r2SCAN meta-GGA predicts that SnGa3Sr2 in Fmmm, orthorhombic has a compression modulus of 46 GPa.

r2SCAN meta-GGA gives Ti3SnC2 MAX phase in P63/mmc a λe-ph of 0.25, a proportion of the total e-ph coupling strength λ carried by the three lowest-lying branches of 9 %, a Tc of 0.00 K, a superconducting critical temperature Tc (anisotropic calculation) of 0.00 K, an electronic specific heat coefficient γ including electron-phonon enhancement of 6.3 mJ/(K² mol of formula units) and an electronic density of states N(EF) for both spin directions of 0.36 per eV per atom.

r2SCAN meta-GGA predicts that HfIn2GeTe6 in P3, trigonal has a calculated band gap of 0.4 eV.

r²SCAN shifted to the HSE06 gap gives Li8CeS6 in R-3 a calculated absorption edge offset above Eg of 0.28 eV, an optical absorption edge at 10 μm⁻¹ (direct transitions only) of 2.97 eV, a coefficient of direct absorption for 589 nm light of 0.00 per μm and a theoretical maximum power conversion efficiency of a 0.5 μm thick solar cell from direct absorption of 6.5 %.

r2SCAN meta-GGA gives TlLiRb2F6 in Fm-3m, cubic a heat of formation of -2.7 eV atom⁻¹.

r2SCAN meta-GGA gives ScLaO2Se in Cmcm, orthorhombic (remark: elastically unstable) a single-crystal elastic constant C11 of 167 GPa, a single-crystal elastic constant C12 of 38.3 GPa, a single-crystal elastic constant C13 of 64.6 GPa, a single-crystal elastic constant C22 of 131 GPa, a single-crystal elastic constant C23 of 39.7 GPa and a single-crystal elastic constant C33 of 177 GPa.

r2SCAN meta-GGA predicts that GdCuAl2 in Cmmm has an Al 3p electron count per atom (filled states) of 2.4 and an occupied Al 3p band center relative to the Fermi level of -2.64 eV.

SOGGA predicts that ZnCuAgGeTe4 in I-4, tetragonal (biaxial ε∥ = +2%, (001) plane) has a DOS within ~0.2 eV of EF of 0.113 states/eV per atom, an E(ε) − E(0) of 3.413 meV/atom and a mean in-plane stress (negative in compression) of 0.978 GPa.

r2SCAN meta-GGA gives Rh2NiLa2 in Cmce, orthorhombic a Rh 4d electron count per atom (filled states) of 8.3 and an occupied Rh 4d band center relative to the Fermi level of -2.53 eV.

r2SCAN meta-GGA gives Sb3O4F in Cc, monoclinic a convex hull distance ΔE_hull of 26 meV/atom, a cohesive energy per atom of 4.05 eV atom⁻¹, a ρ of 5.22 g/cm^3 and a ΔHf (incl. SOC) of -1.554 eV atom⁻¹.

r2SCAN meta-GGA gives wollastonite (CaSiO3) in P-1 (at 600 K) a median free path ℓ of the phonons that carry heat of 15 nm, a median velocity of the phonons responsible for heat conduction of 3.8 km s⁻¹ and a κ-weighted median phonon relaxation time of 3.3 ps.

r2SCAN meta-GGA predicts that Pb2Pd3S2 in R-3m, rhombohedral has a compression modulus of 67 GPa.